| Formula | Space group | Method | Bulk elastic modulus [GPa] |
|---|---|---|---|
| CuZn2AsO6 | C2/c | r²SCAN | 166 |
| trigonal tripotassium sodium diselenate | - | r2SCAN+rVV10 | 38 |
| RhNiAl2 | P4/mmm | GGA-PBEsol | 189 |
| orthorhombic Al2AsIn3P4 | Imm2 | r²SCAN | 75 |